First-principles data

Crystal, Symmetry, Case, Theory, Remark, Result
La2Cu2Al, Immm, -, r2SCAN meta-GGA, -, La-5d N(EF) per eV per La atom 1.53; La-4f N(EF) per eV per La atom 0.15; Cu-3d N(EF) per eV per Cu atom 0.12; Al-3p N(EF) per eV per Al atom 0.65
In2 Pd3 S2, R-3m, -, PET-OMAD-S (machine-learned potential), -, ΔHf -0.52 eV atom⁻¹
Al2 C1 Ta3, P4_132, -, r2SCAN meta-GGA, "metallic, and in good metals electrons carry most of the heat", "κe (Wiedemann–Franz, 300 K) 10 W/(m·K); K/G 1.64; longitudinal speed of sound 5.88 km s⁻¹; transverse elastic wave velocity vt 3.41 km s⁻¹; Debye velocity 3.79 km s⁻¹; TD 461 K; κL,min 1.2 W/(m·K)"
Rh1 Sb1 V1, F-43m, 2.5 GPa, HSE06 hybrid DFT, "doubtful: the cells may be in different spin or electronic states, so their differences needn't come from the stated change", min. optical phonon freq. at Γ (imag. as negative) 193.4 1/cm
Mo3 Se4 Te2, P-6m2, -, r2SCAN+rVV10, -, band gap pressure coefficient 18.7 meV/GPa; calculated band gap volume deformation potential -0.62 eV; calculated hydrostatic deformation potential of the lowest direct gap (dE/d ln V) -1.82 eV; inverse volume compressibility 33.0 GPa
Nb3Ru7Ir2, P-4m2, "neutral Ru vacancy (site 1 of 4), 48-atom cell, from the pure elements", DFT (PBEsol), -, energy of formation 2.59 eV
Hf2 N2 O1, P1, -, r2SCAN meta-GGA, -, average volume per atom 12.7 Å³/atom
Nb1 Ta2 W5, I4/mmm, -, r2SCAN meta-GGA, -, unscreened Drude plasma energy 7.06 eV; lowest unscreened intraband plasma energy over electric-field directions 6.62 eV; plasmonic quality factor −ε1/ε2 at 633 nm 0.27; percentage of solar radiation absorbed by an opaque slab 36 %; T_vis of a 10 nm film 24 %; hyperbolic spectral bandwidth Δ(ħω) 0.00 eV
CaNi5Ga7, Imm2, -, r2SCAN meta-GGA, -, unscreened Drude plasma energy 3.42 eV; lowest unscreened intraband plasma energy over electric-field directions 3.03 eV; energy of the lowest-lying plasmon 15.04 eV; plasmonic quality factor −ε1/ε2 at 633 nm 0.30; percentage of solar radiation absorbed by an opaque slab 39 %; T_vis of a 10 nm film 31 %
calcium orthoborate, P-1, -, HSE06 hybrid DFT, -, calculated direct band gap 5.84 eV; calculated Eg^SOC 5.84 eV
Hg0.067Ge0.933Te, R3m, statistically disordered mixed crystal, r2SCAN+rVV10, -, alloy mixing energy E_mix 4.6 meV/atom; symmetric Margules parameter W 0.147 eV per shared site; mass per unit volume 6.37 g/cc; volume expansion relative to Vegard's rule 0.1 %
Be1 O2 Zn1, I-42d, "temperature: 300, mass of: Be, mass: 65.4", "Boltzmann equation in r2SCAN, with Be's mass set to 65.4", -, "wave-like tunneling fraction of the lattice thermal conductivity at room temperature from the Boltzmann transport equation in r2SCAN with the mass of one element altered 1.36 %; relative weight of four-phonon processes in the scattering of heat-conducting phonons at room temperature after changing the mass of one atomic species (r2SCAN Boltzmann transport) 4.4 %; phonon MFP at 50% κL accumulation at room temperature from the r2SCAN BTE with the atomic mass of one element modified 139.1 nm; lattice thermal conductivity along the a axis at room temperature from the Boltzmann transport equation in r2SCAN with the atomic mass of one element changed 31.68 W/(m·K); phonon thermal conductivity along the b axis at room temperature from r²SCAN Boltzmann transport calculations with the mass of one atomic species modified 31.68 W/(m·K); κL along c at room temperature (r2SCAN BTE, mass of one atomic species changed) 26.00 W/(m·K)"